## Cr$_2$AuSe$_4$ [Fd$\bar{3}$m, cubic]
GGA-PBEsol results
ΔH$_f$: -0.36 eV atom⁻¹

## Ta$_3$Mo$_5$ [Im$\bar{3}$m, cubic]
optB88-vdW results
V/N: 16.5 Å³ per atom

## EuMgPb$_2$ [P4/mmm, tetragonal]
r²SCAN results
shortest Eu–Pb bond length: 3.37 Å
shortest Mg–Pb bond length: 3.37 Å

## V$_3$SSe$_5$ [Cm, monoclinic], constrained to the Mo$_3$SSe$_5$ lattice
r2SCAN+D3(BJ) results
average nearest-neighbor distance: 2.437 Å
average V-site bond length (6 nearest neighbors): 2.463 Å